Calculated properties

[HSE06] Na3AuO2 [Ibam]: calculated minimum direct band gap = 2.59 eV, calculated band gap including spin-orbit coupling = 2.34 eV, calculated Eg^dir (with SOC) = 2.48 eV
[PBEsol] Zr2Rh [I4/mmm]: cell volume per atom = 19 A^3/atom